Crystal  Symmetry  System  Method  Volume [Å³/atom]
Pb2CdSnSe4  R3m  -0.8% uniaxial strain along [0001]  GGA-PBEsol  26